Crystal & Space group & Functional & Unit cell volume (Z = 4) [Å³] & Volume per atom [Å³] \\
\hline
orthorhombic K$_{4}$BiH & No. 63 & r2SCAN+rVV10 & 826.6 & 34.44 \\